When CsIn3O5 (space group Pnma) is calculated with r²SCAN, the ∂E_g/∂p is 42.0 meV/GPa, the computed hydrostatic deformation potential of the gap (dE_g/dlnV) is -3.59 eV and the bulk modulus (K) is 85.4 GPa.

When P₄Sr₃ (space group Fdd2) is calculated with r²SCAN+rVV10, the ∂E_g/∂p is -16.3 meV/GPa, the computed hydrostatic deformation potential of the gap (dE_g/dlnV) is 0.78 eV, the computed derivative of the smallest direct gap with respect to ln V is -0.01 eV and the bulk modulus (K) is 47.9 GPa.

We ran r²SCAN on potassium pyrosulfate (space group C2/c) and found that its ∂E_g/∂p is 127 meV/GPa, its computed hydrostatic deformation potential of the gap (dE_g/dlnV) is -3.26 eV, its computed derivative of the smallest direct gap with respect to ln V is -3.47 eV and its bulk modulus (K) is 25.8 GPa.

We ran r²SCAN on double perovskite Ba₂NbO₆Sc and found that its ∂E_g/∂p is 14.0 meV/GPa, its computed hydrostatic deformation potential of the gap (dE_g/dlnV) is -2.24 eV, its computed derivative of the smallest direct gap with respect to ln V is -2.24 eV and its bulk modulus (K) is 160 GPa.

We ran r²SCAN+rVV10 on ordered GaSe₀.₅S₀.₅ (space group P3̄m1) and found that its ∂E_g/∂p is -161 meV/GPa, its computed hydrostatic deformation potential of the gap (dE_g/dlnV) is 4.53 eV, its computed derivative of the smallest direct gap with respect to ln V is 0.74 eV and its bulk modulus (K) is 28.2 GPa.

When MgAuF6 (space group R-3) is calculated with r²SCAN, the ∂E_g/∂p is -10.1 meV/GPa, the computed hydrostatic deformation potential of the gap (dE_g/dlnV) is 0.32 eV, the computed derivative of the smallest direct gap with respect to ln V is 0.84 eV, the logarithmic volume derivative of the magnetic moment is 0.00 and the bulk modulus (K) is 31.7 GPa.

When ordered KTe₀.₅S₁.₅ (space group P2₁/c) is calculated with r²SCAN+rVV10, the ∂E_g/∂p is -111 meV/GPa, the computed hydrostatic deformation potential of the gap (dE_g/dlnV) is 1.62 eV and the bulk modulus (K) is 14.6 GPa.

We ran r²SCAN on Li₂O₇P₂Pd (space group Imma) and found that its ∂E_g/∂p is -32.4 meV/GPa, its computed hydrostatic deformation potential of the gap (dE_g/dlnV) is 0.88 eV, its computed derivative of the smallest direct gap with respect to ln V is 0.71 eV and its bulk modulus (K) is 27.3 GPa.

We ran r²SCAN on HgV2O6 (space group Pbca) and found that its ∂E_g/∂p is 16.3 meV/GPa, its computed hydrostatic deformation potential of the gap (dE_g/dlnV) is -1.57 eV, its computed derivative of the smallest direct gap with respect to ln V is -1.63 eV and its bulk modulus (K) is 96.2 GPa.

When Ba4ZnTiTa2O12 (space group P4/mmm) is calculated with r²SCAN, the ∂E_g/∂p is -18.0 meV/GPa, the computed hydrostatic deformation potential of the gap (dE_g/dlnV) is 2.92 eV and the bulk modulus (K) is 163 GPa.

When BeHgS₂ (space group Pna2₁) is calculated with r²SCAN, the ∂E_g/∂p is 35.8 meV/GPa, the computed hydrostatic deformation potential of the gap (dE_g/dlnV) is -2.71 eV, the computed derivative of the smallest direct gap with respect to ln V is -2.71 eV and the bulk modulus (K) is 75.7 GPa.

When CsLaTe₄ (space group P4/nbm) is calculated with r²SCAN+rVV10, the ∂E_g/∂p is -26.0 meV/GPa, the computed hydrostatic deformation potential of the gap (dE_g/dlnV) is 0.71 eV and the bulk modulus (K) is 27.2 GPa.

When zinc silicate (space group Pbca) is calculated with r²SCAN, the ∂E_g/∂p is 36.9 meV/GPa, the computed hydrostatic deformation potential of the gap (dE_g/dlnV) is -4.38 eV, the computed derivative of the smallest direct gap with respect to ln V is -3.56 eV and the bulk modulus (K) is 119 GPa.

When Bi₂HfS₅ (space group Cmcm) is calculated with r²SCAN+rVV10, the ∂E_g/∂p is -78.7 meV/GPa, the computed hydrostatic deformation potential of the gap (dE_g/dlnV) is 3.84 eV, the computed derivative of the smallest direct gap with respect to ln V is 2.17 eV and the bulk modulus (K) is 48.8 GPa.

When C8H7O2RbTe (space group P21/c) is calculated with r²SCAN+rVV10, the ∂E_g/∂p is -32.5 meV/GPa, the computed hydrostatic deformation potential of the gap (dE_g/dlnV) is 0.41 eV, the computed derivative of the smallest direct gap with respect to ln V is 0.07 eV and the bulk modulus (K) is 12.7 GPa.

When LiSm2OsO6 (space group P21/c) is calculated with r²SCAN (remark: 4f levels left out; 4f moments left out), the ∂E_g/∂p is -16.3 meV/GPa, the computed hydrostatic deformation potential of the gap (dE_g/dlnV) is 2.14 eV, the computed derivative of the smallest direct gap with respect to ln V is 2.14 eV, the logarithmic volume derivative of the magnetic moment is 0.12 and the bulk modulus (K) is 132 GPa.

We ran r²SCAN+rVV10 on CsTe4 (space group P21/c) and found that its ∂E_g/∂p is -108 meV/GPa, its computed hydrostatic deformation potential of the gap (dE_g/dlnV) is 1.90 eV, its computed derivative of the smallest direct gap with respect to ln V is 1.90 eV and its bulk modulus (K) is 17.6 GPa.

We ran r²SCAN on ternary skutterudite Ge₃Rh₂S₃ (space group R3̄) and found that its ∂E_g/∂p is -3.3 meV/GPa, its computed hydrostatic deformation potential of the gap (dE_g/dlnV) is 0.40 eV and its bulk modulus (K) is 122 GPa.

We ran r²SCAN on AuGaS2 (space group R-3m) and found that its ∂E_g/∂p is -20.3 meV/GPa, its computed hydrostatic deformation potential of the gap (dE_g/dlnV) is 1.47 eV and its bulk modulus (K) is 72.3 GPa.

We ran r²SCAN on AuF₆Sr (space group P1̄) and found that its ∂E_g/∂p is 6.1 meV/GPa, its computed hydrostatic deformation potential of the gap (dE_g/dlnV) is -0.27 eV, its computed derivative of the smallest direct gap with respect to ln V is 0.00 eV, its logarithmic volume derivative of the magnetic moment is -0.08 and its bulk modulus (K) is 43.7 GPa.

When Ba₂Br₂O (space group Ibam) is calculated with r²SCAN+rVV10, the ∂E_g/∂p is -114 meV/GPa, the computed hydrostatic deformation potential of the gap (dE_g/dlnV) is 3.58 eV, the computed derivative of the smallest direct gap with respect to ln V is 3.22 eV and the bulk modulus (K) is 31.4 GPa.

We ran r²SCAN on BaNb₄O₁₁ (space group P6₃22) and found that its ∂E_g/∂p is 21.0 meV/GPa, its computed hydrostatic deformation potential of the gap (dE_g/dlnV) is -3.60 eV, its computed derivative of the smallest direct gap with respect to ln V is -3.38 eV and its bulk modulus (K) is 171 GPa.

We ran r²SCAN+rVV10 on C18H46Cl2N2O2Si2 (space group P-1) and found that its ∂E_g/∂p is 336 meV/GPa, its computed hydrostatic deformation potential of the gap (dE_g/dlnV) is -3.85 eV, its computed derivative of the smallest direct gap with respect to ln V is -2.16 eV and its bulk modulus (K) is 11.5 GPa.

When InPd₂SbZr₂ (space group I4̄2d) is calculated with r²SCAN, the ∂E_g/∂p is 6.0 meV/GPa, the computed hydrostatic deformation potential of the gap (dE_g/dlnV) is -0.76 eV, the computed derivative of the smallest direct gap with respect to ln V is -0.76 eV and the bulk modulus (K) is 125 GPa.